Simulation summary

r2SCAN meta-GGA run on AlAuHf in F4̄3m, No. 216 finished: softest optical mode frequency at q = 0 (negative if unstable) = 163.2 cm^-1, mean linear expansion coefficient α at room temperature = 7.122 ppm/K, Grüneisen parameter at room temperature = 1.530, Cp(300 K) = 70.65 J/(mol K), entropy at 298.15 K = 99.96 J/(mol K)
r2SCAN meta-GGA run on GeNi₅ in Cmme, No. 67 finished: energy above the convex hull = 41 meV/atom, cohesive energy of the solid = 4.65 eV per atom, Fermi-level density of states = 0.95 per eV per atom, Sommerfeld parameter γ from the bare DOS at EF = 13.38 mJ/(mol K²), volumetric mass density = 9.32 g/cc
DFT (PBEsol) run on STeZn₂ in P3m1, No. 156 finished: softest optical mode frequency at q = 0 (negative if unstable) = 47.76 cm^-1, mean linear expansion coefficient α at room temperature = 7.947 ppm/K, linear thermal expansion coefficient perpendicular to the c axis at room temperature = 9.838 ppm/K, linear expansion coefficient α∥c at room temperature = 4.165 ppm/K, Grüneisen parameter at room temperature = 0.857, Cp(300 K) = 94.44 J/(mol K)
r2SCAN meta-GGA run on Co₂CrGa in P4/mmm, No. 123 finished: energy above the convex hull = 69 meV/atom, cohesive energy of the solid = 3.97 eV per atom, Fermi-level density of states = 0.65 per eV per atom, Sommerfeld parameter γ from the bare DOS at EF = 6.12 mJ/(mol K²), volumetric mass density = 8.65 g/cc
r2SCAN+rVV10 run on amorphous 55.4SiO₂-44.6CaO (mol%) (remark: a learned potential made the glass) finished: vibrational entropy at room temperature = 2.06 k_B per atom, zero-point energy = 87.0 meV/atom
PBEsol+DMFT run on Al₅Cr₃V in Imm2, No. 44 (remark: doubtful: the cells may differ in a second way, such as a distortion that only some of them made, so their differences needn't come from the stated change) finished: electronic specific-heat coefficient γ = 38.250 mJ/(mol K²)
r2SCAN+rVV10 run on RbTlSiS3 in C2/m finished: phonon entropy at 50 K = 49.2 J/(mol K), phonon entropy at 100 K = 103.2 J/(mol K), phonon entropy at 200 K = 177.6 J/(mol K), phonon entropy at 298 K = 229.2 J/(mol K), phonon entropy at 600 K = 327.0 J/(mol K), phonon entropy at 1000 K = 402.0 J/(mol K)
PBEsol+DMFT run on Cu₄RuTa in F4̄3m, No. 216 finished: electronic specific-heat coefficient γ = 9.648 mJ/(mol K²)
r2SCAN meta-GGA run on Y3MgAg4 in P4/mmm finished: energy above the convex hull = 34 meV/atom, cohesive energy of the solid = 3.47 eV per atom, Fermi-level density of states = 0.67 per eV per atom, Sommerfeld parameter γ from the bare DOS at EF = 12.56 mJ/(mol K²), volumetric mass density = 6.65 g/cc
PBEsol+DMFT run on CdCoMgNd₂ in P4/mmm, No. 123 finished: electronic specific-heat coefficient γ = 9.195 mJ/(mol K²)
PBEsol+DMFT run on AuCaGe₂Pd in I4̄m2, No. 119 finished: electronic specific-heat coefficient γ = 5.315 mJ/(mol K²)
PBEsol+DMFT run on NbPtZn in P6̄m2, No. 187 finished: electronic specific-heat coefficient γ = 3.168 mJ/(mol K²)